Compound & Space group & Case & Method & Remark & Result \\
\hline
Sr$_3$GeO & No. 62 & hole transport & HSE06 with spin–orbit coupling & - & absolute Seebeck coefficient S(T = 600 K) at doping level N = 1e+18 cm⁻³ 509 μV K⁻¹; absolute Seebeck coefficient S(T = 600 K) at doping level N = 1e+19 cm⁻³ 318 μV K⁻¹; absolute Seebeck coefficient S(T = 600 K) at doping level N = 1e+20 cm⁻³ 156 μV K⁻¹ \\
KZnPO$_4$ & No. 33 & electrons as charge carriers & HSE06 with spin–orbit coupling & - & absolute Seebeck coefficient S(T = 600 K) at doping level N = 1e+18 cm⁻³ -492 μV K⁻¹; absolute Seebeck coefficient S(T = 600 K) at doping level N = 1e+19 cm⁻³ -297 μV K⁻¹; absolute Seebeck coefficient S(T = 600 K) at doping level N = 1e+20 cm⁻³ -123 μV K⁻¹ \\
CaYAgSe$_3$ & No. 11 & hole transport & HSE06 with spin–orbit coupling & - & absolute Seebeck coefficient S(T = 600 K) at doping level N = 1e+18 cm⁻³ 602 μV K⁻¹; absolute Seebeck coefficient S(T = 600 K) at doping level N = 1e+19 cm⁻³ 404 μV K⁻¹; absolute Seebeck coefficient S(T = 600 K) at doping level N = 1e+20 cm⁻³ 210 μV K⁻¹; absolute Seebeck coefficient S(T = 600 K) at doping level N = 1e+21 cm⁻³ 49 μV K⁻¹ \\
Cu3VTe3Se & R3m & electrons & r2SCAN with spin–orbit coupling & The undoped crystal's own electrons and holes change the coefficient by 10 μV/K or more up to 10¹⁹ per cm³ at 600 K and up to 10²⁰ at 900 K, and the second set's often at heavier doping and lower temperature too. Those values, of which some even have their sign reversed, hang on the gap, and on giving electrons and holes the same relaxation time. r2SCAN usually makes a gap too narrow. HSE06 gives these bands a gap of 1.03 eV & absolute Seebeck coefficient S(T = 600 K) at doping level N = 1e+18 cm⁻³ -105 μV K⁻¹; absolute Seebeck coefficient S(T = 600 K) at doping level N = 1e+19 cm⁻³ -581 μV K⁻¹; absolute Seebeck coefficient S(T = 600 K) at doping level N = 1e+20 cm⁻³ -402 μV K⁻¹; absolute Seebeck coefficient S(T = 600 K) at doping level N = 1e+21 cm⁻³ -212 μV K⁻¹ \\
La$_5$AgSe$_8$ & No. 82 & hole transport & HSE06 with spin–orbit coupling & - & absolute Seebeck coefficient S(T = 600 K) at doping level N = 1e+18 cm⁻³ 700 μV K⁻¹; absolute Seebeck coefficient S(T = 600 K) at doping level N = 1e+19 cm⁻³ 502 μV K⁻¹; absolute Seebeck coefficient S(T = 600 K) at doping level N = 1e+20 cm⁻³ 304 μV K⁻¹; absolute Seebeck coefficient S(T = 600 K) at doping level N = 1e+21 cm⁻³ 110 μV K⁻¹ \\
KInP$_2$S$_7$ & No. 5 & electrons as charge carriers & r2SCAN with spin–orbit coupling & - & absolute Seebeck coefficient S(T = 600 K) at doping level N = 1e+18 cm⁻³ -705 μV K⁻¹; absolute Seebeck coefficient S(T = 600 K) at doping level N = 1e+19 cm⁻³ -507 μV K⁻¹; absolute Seebeck coefficient S(T = 600 K) at doping level N = 1e+20 cm⁻³ -309 μV K⁻¹; absolute Seebeck coefficient S(T = 600 K) at doping level N = 1e+21 cm⁻³ -115 μV K⁻¹ \\
BaAlNbO$_5$ & No. 15 & electrons as charge carriers & r2SCAN with spin–orbit coupling & - & absolute Seebeck coefficient S(T = 600 K) at doping level N = 1e+18 cm⁻³ -780 μV K⁻¹; absolute Seebeck coefficient S(T = 600 K) at doping level N = 1e+19 cm⁻³ -582 μV K⁻¹; absolute Seebeck coefficient S(T = 600 K) at doping level N = 1e+20 cm⁻³ -384 μV K⁻¹; absolute Seebeck coefficient S(T = 600 K) at doping level N = 1e+21 cm⁻³ -187 μV K⁻¹ \\
Na$_2$AuAs & No. 63 & electrons as charge carriers & r2SCAN with spin–orbit coupling & The undoped crystal's own electrons and holes change the coefficient by 10 μV/K or more up to 10¹⁸ per cm³ at 600 K and up to 10¹⁹ at 900 K, and the second set's often at heavier doping and lower temperature too. Those values hang on the gap, and on giving electrons and holes the same relaxation time. r2SCAN usually makes a gap too narrow. HSE06 gives these bands a gap of 0.69 eV & absolute Seebeck coefficient S(T = 600 K) at doping level N = 1e+18 cm⁻³ -302 μV K⁻¹; absolute Seebeck coefficient S(T = 600 K) at doping level N = 1e+19 cm⁻³ -289 μV K⁻¹; absolute Seebeck coefficient S(T = 600 K) at doping level N = 1e+20 cm⁻³ -126 μV K⁻¹ \\
Ba$_2$TiO$_4$ & No. 139 & electrons as charge carriers & HSE06 with spin–orbit coupling & - & absolute Seebeck coefficient S(T = 600 K) at doping level N = 1e+18 cm⁻³ -600 μV K⁻¹; absolute Seebeck coefficient S(T = 600 K) at doping level N = 1e+19 cm⁻³ -402 μV K⁻¹; absolute Seebeck coefficient S(T = 600 K) at doping level N = 1e+20 cm⁻³ -204 μV K⁻¹; absolute Seebeck coefficient S(T = 600 K) at doping level N = 1e+21 cm⁻³ -41 μV K⁻¹ \\
perovskite CaHfS$_3$ & - & hole transport & r2SCAN with spin–orbit coupling & - & absolute Seebeck coefficient S(T = 600 K) at doping level N = 1e+18 cm⁻³ 556 μV K⁻¹; absolute Seebeck coefficient S(T = 600 K) at doping level N = 1e+19 cm⁻³ 362 μV K⁻¹; absolute Seebeck coefficient S(T = 600 K) at doping level N = 1e+20 cm⁻³ 196 μV K⁻¹; absolute Seebeck coefficient S(T = 600 K) at doping level N = 1e+21 cm⁻³ 97 μV K⁻¹ \\
Zn$_4$V$_2$O$_9$ & No. 4 & electrons as charge carriers & r2SCAN with spin–orbit coupling & - & absolute Seebeck coefficient S(T = 600 K) at doping level N = 1e+18 cm⁻³ -703 μV K⁻¹; absolute Seebeck coefficient S(T = 600 K) at doping level N = 1e+19 cm⁻³ -504 μV K⁻¹; absolute Seebeck coefficient S(T = 600 K) at doping level N = 1e+20 cm⁻³ -305 μV K⁻¹; absolute Seebeck coefficient S(T = 600 K) at doping level N = 1e+21 cm⁻³ -99 μV K⁻¹ \\
Cu$_2$HfS$_3$ & No. 11 & electrons as charge carriers & r2SCAN with spin–orbit coupling & The undoped crystal's own electrons and holes change the coefficient by 10 μV/K or more up to 10¹⁸ per cm³ at 600 K and up to 10¹⁹ at 900 K, and the second set's often at heavier doping and lower temperature too. Those values hang on the gap, and on giving electrons and holes the same relaxation time. r2SCAN usually makes a gap too narrow & absolute Seebeck coefficient S(T = 600 K) at doping level N = 1e+18 cm⁻³ -618 μV K⁻¹; absolute Seebeck coefficient S(T = 600 K) at doping level N = 1e+19 cm⁻³ -473 μV K⁻¹; absolute Seebeck coefficient S(T = 600 K) at doping level N = 1e+20 cm⁻³ -275 μV K⁻¹; absolute Seebeck coefficient S(T = 600 K) at doping level N = 1e+21 cm⁻³ -74 μV K⁻¹ \\